DFT results

* Fe3RhSi4 (space group R3): DFT (r2SCAN) (remark: doubtful) lowest optical phonon at the zone centre (negative if imaginary) 133.6 cm⁻¹